Computed values

* PbGe3C2 (P3m1): MS0 (remark: doubtful) D(E) averaged from about 0.2 eV below to about 0.2 eV above E_F 0.104 states/eV per atom
* cubic TaN(100) covered by monoclinic HfZrO4(001): r²SCAN+rVV10 (remark: carriers leaked into the film; an idealized interface; this method failed its lab check) inverse areal capacitance of the interface with ions free to relax -0.3 m²/F, ΔEOT (relaxed ions) -0.1 Å
* amorphous SiO2, interstitial Ti: HSE (remark: this method missed its lab check; a learned potential made the glass; HSE06 spreads holes too much in silica) SD of vertical charge transition level from E_VBM across defect sites (q: +2 → +1) 0.29 eV, SD of vertical charge transition level from E_VBM across defect sites (q: +1 → +2) 0.33 eV, SD of vertical charge transition level from E_VBM across defect sites (q: 0 → +1) 0.30 eV
* Y6C2NO3 (C2/m): r²SCAN+SOC volume per atom 14.9 A^3/atom